Simulation summary

HSE06 gives Mg2Ta2V2O9 (space group P-3c1) a magnetic moment of 0.00 μB/formula unit.
r²SCAN predicts that Ni2InAl (space group Fm-3m) has a net magnetic moment of 0.00 μB/formula unit.
OFR2 gives Mg5CuNi2O8 (space group P4/mmm) (remark: other calculations of this phase find no net moment) a total spin moment per formula unit of 3.27 μB.
r2SCAN+U gives Na2NiPdF6 (space group P21/c) a magnetic moment of 0.00 μB/formula unit.
r2SCAN+rVV10 predicts that Cs2PdI2Br4 (space group I4/mmm) has a magnetic moment per formula unit of 0.00 μB.
r2SCAN+U predicts that Ba3Ti4O9 (space group C2) has a total magnetic moment of 0.00 μB/formula unit.
r²SCAN predicts that K3Au7 (space group Cmmm) has a total magnetic moment of 0.00 μB/formula unit.
BEEF-vdW gives Cu2MgZnP4O14 (space group C2) (remark: another spin order may be lower) a net magnetic moment of 2.00 μB/formula unit.
r2SCAN+U predicts that LiNiO2 (space group I41/amd) has a magnetic moment of 1.0 μB/formula unit.
r²SCAN predicts that CoNi (space group C2/m) has a M_tot of 2.59 μB per formula unit.
r2SCAN+D4 predicts that NH3Br (space group Cm) has a magnetic moment of 0.00 μB per formula unit.
r²SCAN gives LiNiC2O6 (space group R-3) (remark: another spin order may be lower) a magnetic moment of 1.0 μB/formula unit.
HSEsol predicts that Cu16Zn8Sn8OTe7Se24 (space group Cm) has a M_tot per f.u. of 0.00 μ_B.
PBE predicts that Ba2MnS3 (space group P-6) (remark: another spin order may be lower) has a magnetic moment of 5.00 μB per formula unit.
r2SCAN+rVV10 predicts that Ca3GeN (space group Pm-3m) has a net moment of 0.55 μB/formula unit.
r²SCAN gives Pd5B2 (space group C2/c) a total spin moment per formula unit of 0.00 μB.
r²SCAN gives Rb2KOsO4 (space group I4/mmm) a magnetic moment per formula unit of 0.00 μB.
r²SCAN gives ScTiCo6 (space group Fm-3m) a M_tot of 6.62 μB per formula unit.
r2SCAN+U predicts that NaNiIrO4 (space group Imma) has a total spin moment of 0.00 μB per formula unit.
r2SCAN+rVV10 predicts that YMgInS4 (space group P4122) has a total magnetic moment per formula unit of 0.00 μB.
r²SCAN gives NiScON (space group P4/mmm) a net moment of 0.00 μB/formula unit.
r2SCAN+rVV10 gives LiAuGa2Te4 (space group P-4m2) a total spin moment per formula unit of 0.00 μB.
r2SCAN+U+rVV10 predicts that K3Na3CrBr8 (space group C2/m) has a total spin moment of 4.00 μB/formula unit.
r2SCAN+rVV10 predicts that 4H-stannic sulfide has a total magnetic moment per formula unit of 0.00 μB.
r²SCAN gives double perovskite Ba2MnReO6 a magnetic moment per formula unit of 5.53 μB.
HSE06 gives SrAu3Ni2 (space group P6/mmm) (remark: doubtful: the run may have ended in a false, metastable or unconverged electronic or spin state; another spin order may be lower) a net magnetic moment of 0.99 μB per formula unit.
r²SCAN predicts that LaBiRu2O6 (space group P4/mmm) (remark: another spin order may be lower) has a total magnetic moment of 2.08 μB per formula unit.
r²SCAN predicts that NaTh2ScBi4 (space group R-3m) has a total magnetic moment of 0.00 μB/formula unit.
PBE gives MnNiO2 (space group I41/amd) (remark: another spin order may be lower) a magnetic moment per formula unit of 6.17 μB.
r²SCAN predicts that TaWRe (space group I4mm) has a net magnetic moment of 0.00 μB per formula unit.
HSE06 gives MgFe4Sn6 (space group I-42m) (remark: other calculations of this phase find no net moment) a magnetic moment of 10.12 μB per formula unit.
PBEsol gives Nb2MnSi2 (space group P4/mbm) (remark: not the ground state) a net magnetic moment of 2.28 μB per formula unit.